Calculated properties

- 4H-SiC/Sc₀.₈Nb₀.₂O₁.₇ interface: dielectric-dependent PBE0 (remark: a learned potential made the glass) calculated Eg,ins 5.573 eV
- InGaAs₂/HfO₁.₇₁N₀.₁₉ interface: dielectric-dependent PBE0 (remark: a learned potential made the glass; this method failed its lab check) calculated Eg,ins 5.296 eV
- 4H-SiC/Nb₀.₇Hf₀.₃O₂.₃₅ interface: dielectric-dependent PBE0 (remark: a learned potential made the glass) calculated Eg,ins 5.541 eV
- Ge/Al₀.₆B₀.₄O₀.₉₁N₀.₃₉ interface: dielectric-dependent PBE0 (remark: a learned potential made the glass; this method failed its lab check) calculated Eg,ins 6.422 eV